Simulation summary

Formula	Symmetry	Method	Unit cell volume (Z = 2) [Å³]
YCu4Al8	No. 139	GGA-PBE	398.2